r2SCAN+rVV10 predicts that cubic Rb<sub>3</sub>Bi has a unit cell volume of 703.2 Å³, a number of formula units Z of 4 and a volume per atom of 43.95 Å³.